Simulation summary

Calculations on NiCu4Zn3 (space group C2/m) with DFT (r2SCAN) yield an interband ε_2 at 0.5 eV of 71, an interband ε_2 at 0.75 eV of 39, an interband ε_2 at 1 eV of 33, an interband ε_2 at 1.25 eV of 32, an interband ε_2 at 1.5 eV of 29 and an interband ε_2 at 2 eV of 17.